Computed values

crystal & space group & case & theory & remark & result \\
\hline
K2NiF4-type calcium orthosilicate & - & Al substitutional on Si (Al_Si) & r2SCAN with HSE06 band edges & further charges may be stable & number of singly occupied orbitals in the 0 charge state 1; number of singly occupied orbitals in the -1 charge state 0.00 \\
FeAsP & P2/m & - & DFT-r2SCAN & - & electron occupation of the 3d subshell per iron atom 7.0; iron 3d band centre (filled states only, valence band top at zero) -1.59 eV; electron occupation of the 4s subshell per arsenic atom 1.6; arsenic 4s band centre (filled states only, valence band top at zero) -10.96 eV; electron occupation of the 4p subshell per arsenic atom 3.4; arsenic 4p band centre (filled states only, valence band top at zero) -3.70 eV \\
Ti₆Ge₅ & Ibam & - & phonons alone in r2SCAN, at 300 K & - & electron MFP at 300 K (r²SCAN, incl. SOC correction if any) 1.5 nm; ρ_ph(300 K) from r2SCAN with any SOC correction 173.48 μΩ-cm \\
H3OBr & - & neutral Br vacancy in a sheet, 35-atom cell & DFT-PBEsol & doubtful & electron affinity (EA) 3.3 eV \\
MnSrTeO₆ & P312 & - & DFT-r2SCAN & - & E_form -2.0 eV atom⁻¹ \\
ordered ZnS₀.₇₅Se₀.₂₅ & P4̄m2 & pressurized to 4 GPa & DFT-r2SCAN & - & change in cell volume -4.687 % \\
ordered Hg₀.₂Cd₀.₈O & C2/m & - & r2SCAN + spin-orbit coupling & The undoped crystal's own electrons and holes change the coefficient by 10 μV/K or more up to 10²¹ per cm³ at 300 K, up to 10²¹ at 600 K and up to 10²¹ at 900 K, and the second set's often at heavier doping and lower temperature too. Those values hang on the overlap, and on giving electrons and holes the same relaxation time. r2SCAN can close a real gap & 300 K undoped thermopower along the axis of third-highest σ 33 uV/K; 600 K undoped thermopower along the axis of third-highest σ 24 uV/K; 900 K undoped thermopower along the axis of third-highest σ 11 uV/K \\
N & P42/mnm & at 1 GPa & HSE06+D3 & doubtful: two programs disagree under rVV10 & unit-cell parameter a 3.773 Å; minimum distance from N to its nearest neighbors 1.101 Å; longest N bond length in the first coordination shell 1.101 Å; change in cell volume -14.05 % \\